Calculated properties

compound	space group	theory	result
Pd<sub>9</sub>ScTe<sub>2</sub>	P4/mmm, #123	DFT (r2SCAN)	Sc 3d contribution to N(E<sub>F</sub>) in states per eV per Sc atom 0.33; Pd 4d contribution to N(E<sub>F</sub>) in states per eV per Pd atom 0.53; Te 5s contribution to N(E<sub>F</sub>) in states per eV per Te atom 0.055; Te 5p contribution to N(E<sub>F</sub>) in states per eV per Te atom 1.03
Ba6ZnIn3	P21/m	DFT (r2SCAN)	Ba 5d contribution to N(E<sub>F</sub>) in states per eV per Ba atom 0.56; Zn 3d contribution to N(E<sub>F</sub>) in states per eV per Zn atom 0.004; In 5s contribution to N(E<sub>F</sub>) in states per eV per In atom 0.034; In 5p contribution to N(E<sub>F</sub>) in states per eV per In atom 0.42